DFT results

Compound; Space group; Functional; Result
Cd2P3I; C2/c; DFT-r2SCAN; "electric field gradient (EFG) Vzz at cadmium nuclei -13.1 ×10²¹ V/m²; asymmetry parameter of the electric field gradient at Cd 0.97; electric field gradient (EFG) Vzz at iodine nuclei -21.2 ×10²¹ V/m²; asymmetry parameter of the electric field gradient at I 0.15; absolute value of the nuclear quadrupole coupling constant of iodine 353 MHz; highest zero-field quadrupole resonance frequency of the I nuclei 105 MHz"
Y2Au3Al5; Ibam, orthorhombic; DFT-r2SCAN; "electric field gradient (EFG) Vzz at yttrium nuclei 4.97 ×10²¹ V/m²; asymmetry parameter of the electric field gradient at Y 0.40"
C6H6BClO2; P21/c, monoclinic; r2SCAN+rVV10; "electric field gradient (EFG) Vzz at boron nuclei 3.07 ×10²¹ V/m²; asymmetry parameter of the electric field gradient at B 0.44; absolute value of the nuclear quadrupole coupling constant of boron 3.02 MHz; highest zero-field quadrupole resonance frequency of the B nuclei 1.56 MHz; electric field gradient (EFG) Vzz at chlorine nuclei 34.6 ×10²¹ V/m²; asymmetry parameter of the electric field gradient at Cl 0.14"
BaCeCl6; C2/m, monoclinic; r2SCAN+rVV10; "electric field gradient (EFG) Vzz at barium nuclei 7.78 ×10²¹ V/m²; asymmetry parameter of the electric field gradient at Ba 0.05; absolute value of the nuclear quadrupole coupling constant of barium 44.4 MHz; highest zero-field quadrupole resonance frequency of the Ba nuclei 22.2 MHz; electric field gradient (EFG) Vzz at cerium nuclei -8.88 ×10²¹ V/m²; asymmetry parameter of the electric field gradient at Ce 0.78"
Ba5MgIn2; I4/mcm, tetragonal; DFT-r2SCAN; "electric field gradient (EFG) Vzz at magnesium nuclei -0.34 ×10²¹ V/m²; asymmetry parameter of the electric field gradient at Mg 0.32; absolute value of the nuclear quadrupole coupling constant of magnesium 1.65 MHz; highest zero-field quadrupole resonance frequency of the Mg nuclei 0.485 MHz; electric field gradient (EFG) Vzz at indium nuclei 10.1 ×10²¹ V/m²; asymmetry parameter of the electric field gradient at In 0.62"
YSc2MgZn4; R-3m, rhombohedral; DFT-r2SCAN; "electric field gradient (EFG) Vzz at magnesium nuclei 0.53 ×10²¹ V/m²; asymmetry parameter of the electric field gradient at Mg 0.00; absolute value of the nuclear quadrupole coupling constant of magnesium 2.57 MHz; highest zero-field quadrupole resonance frequency of the Mg nuclei 0.770 MHz"
Sc4PtGaO; Cmcm, orthorhombic; DFT-r2SCAN; "electric field gradient (EFG) Vzz at gallium nuclei 0.73 ×10²¹ V/m²; asymmetry parameter of the electric field gradient at Ga 0.63; absolute value of the nuclear quadrupole coupling constant of gallium 3.02 MHz; highest zero-field quadrupole resonance frequency of the Ga nuclei 1.61 MHz; electric field gradient (EFG) Vzz at oxygen nuclei 2.51 ×10²¹ V/m²; asymmetry parameter of the electric field gradient at O 0.07"
ordered Sc3In1.5Ga0.5; P21/m, monoclinic; DFT-r2SCAN; "electric field gradient (EFG) Vzz at gallium nuclei 1.13 ×10²¹ V/m²; asymmetry parameter of the electric field gradient at Ga 0.98; absolute value of the nuclear quadrupole coupling constant of gallium 4.68 MHz; highest zero-field quadrupole resonance frequency of the Ga nuclei 2.69 MHz"
Ca2GaSi; Amm2; DFT-r2SCAN; "electric field gradient (EFG) Vzz at gallium nuclei -2.94 ×10²¹ V/m²; asymmetry parameter of the electric field gradient at Ga 0.72; absolute value of the nuclear quadrupole coupling constant of gallium 12.2 MHz; highest zero-field quadrupole resonance frequency of the Ga nuclei 6.58 MHz; electric field gradient (EFG) Vzz at silicon nuclei 1.31 ×10²¹ V/m²; asymmetry parameter of the electric field gradient at Si 0.81"
HfNiGa; P-62m, hexagonal; DFT-r2SCAN; "electric field gradient (EFG) Vzz at hafnium nuclei 9.41 ×10²¹ V/m²; asymmetry parameter of the electric field gradient at Hf 0.80; absolute value of the nuclear quadrupole coupling constant of hafnium 767 MHz; highest zero-field quadrupole resonance frequency of the Hf nuclei 153 MHz; electric field gradient (EFG) Vzz at gallium nuclei -2.84 ×10²¹ V/m²; asymmetry parameter of the electric field gradient at Ga 0.98"
TlAcSe2; R-3m; r2SCAN+rVV10; "electric field gradient (EFG) Vzz at thallium nuclei -3.19 ×10²¹ V/m²; asymmetry parameter of the electric field gradient at Tl 0.00; electric field gradient (EFG) Vzz at actinium nuclei 9.01 ×10²¹ V/m²; asymmetry parameter of the electric field gradient at Ac 0.00; electric field gradient (EFG) Vzz at selenium nuclei 1.75 ×10²¹ V/m²; asymmetry parameter of the electric field gradient at Se 0.00"
double perovskite Ba2InTaO6; -; DFT-r2SCAN; "electric field gradient (EFG) Vzz at barium nuclei 0.00 ×10²¹ V/m²; electric field gradient (EFG) Vzz at indium nuclei 0.00 ×10²¹ V/m²; electric field gradient (EFG) Vzz at tantalum nuclei 0.00 ×10²¹ V/m²; electric field gradient (EFG) Vzz at oxygen nuclei 3.67 ×10²¹ V/m²; asymmetry parameter of the electric field gradient at O 0.00; absolute value of the nuclear quadrupole coupling constant of oxygen 2.27 MHz"
Tm2V2O7; Fd-3m; r2SCAN+U; "electric field gradient (EFG) Vzz at vanadium nuclei -6.55 ×10²¹ V/m²; asymmetry parameter of the electric field gradient at V 0.00; absolute value of the nuclear quadrupole coupling constant of vanadium 8.23 MHz; highest zero-field quadrupole resonance frequency of the V nuclei 1.76 MHz"
MgGaSi; Pnma, orthorhombic; DFT-r2SCAN; "electric field gradient (EFG) Vzz at magnesium nuclei 0.50 ×10²¹ V/m²; asymmetry parameter of the electric field gradient at Mg 0.33; absolute value of the nuclear quadrupole coupling constant of magnesium 2.39 MHz; highest zero-field quadrupole resonance frequency of the Mg nuclei 0.704 MHz; electric field gradient (EFG) Vzz at gallium nuclei -1.96 ×10²¹ V/m²; asymmetry parameter of the electric field gradient at Ga 0.93"
MgSO4·4H2O; P21/c, monoclinic; r2SCAN+rVV10; "electric field gradient (EFG) Vzz at magnesium nuclei -0.32 ×10²¹ V/m²; asymmetry parameter of the electric field gradient at Mg 0.68; absolute value of the nuclear quadrupole coupling constant of magnesium 1.53 MHz; highest zero-field quadrupole resonance frequency of the Mg nuclei 0.428 MHz; electric field gradient (EFG) Vzz at sulfur nuclei 0.92 ×10²¹ V/m²; asymmetry parameter of the electric field gradient at S 0.89"
Y8SiP3Se4; R-3m, rhombohedral; DFT-r2SCAN; "electric field gradient (EFG) Vzz at silicon nuclei 0.19 ×10²¹ V/m²; asymmetry parameter of the electric field gradient at Si 0.00; electric field gradient (EFG) Vzz at phosphorus nuclei 0.49 ×10²¹ V/m²; asymmetry parameter of the electric field gradient at P 0.81"